r2SCAN predicts that Zr4C2S3 (R3m) has a conventional cell volume (hexagonal axes) of 469.0 Å³, a number of formula units Z of 3 and a volume per atom of 17.37 Å³. MACE-MPA-0 (machine-learned potential) predicts that SrFeN (P4/nmm) (remark: doubtful: it relaxed to a cell whose proportions differ from the given one's by over 8%) has a conventional cell volume (Z = 2) of 106.0 Å³. r2SCAN predicts that CaPd8 (I4/mmm) has a conventional cell volume of 284.6 Å³, a number of formula units Z of 2 and a volume per atom of 15.81 Å³. rVV10 predicts that CoPt2In3 (P-3m1) has a conventional cell volume of 108.6 Å³, a number of formula units Z of 1 and a volume per atom of 18.11 Å³. r2SCAN gives Hf2Pt2AlSb (I-42d) a conventional cell volume (Z = 4) of 492.0 Å³. rVV10 predicts that C10H12Cl2CuN4O2 (P-1) has a conventional cell volume of 312.6 Å³ and a number of formula units Z of 1. r2SCANh gives BaMg2Bi2 (P-3m1) a conventional cell volume of 170.9 Å³ and a number of atoms in the cell of 5. Stillinger-Weber (force field) predicts that ordered Cd0.4Hg0.6S (R3m) has a conventional cell volume (hexagonal axes) of 750.4 Å³ and a number of atoms in the cell of 30. PBEsol gives Ru2Ni3Al2Si3 (Amm2) a conventional cell volume of 235.5 Å³, a number of atoms in the cell of 20 and a volume per atom of 11.77 Å³. PET-OMAD-S (machine-learned potential) gives K2Pd3Te4 (Fmmm) a conventional cell volume of 1033 Å³ and a number of formula units Z of 4. PBE predicts that sphalerite zinc telluride has a conventional cell volume (8 atoms) of 236.3 Å³. r2SCAN predicts that Y5PdCu4 (P4/mmm) has a conventional cell volume of 209.1 Å³ and a number of atoms in the cell of 10. rigid-ion Morse (force field) predicts that BaZnO2 (P3121) has a conventional cell volume (Z = 3) of 204.9 Å³. PBE predicts that Ba2TiMnSb4 (I-4m2) (remark: doubtful) has a conventional cell volume (Z = 2) of 492.7 Å³. PBEsol gives TiNiGe (Pnma) a conventional cell volume (12 atoms) of 161.9 Å³. SG4 predicts that Cs2Rb2OAt2 (I4/mmm) has a conventional cell volume of 626.5 Å³, a number of formula units Z of 2 and a volume per atom of 44.75 Å³.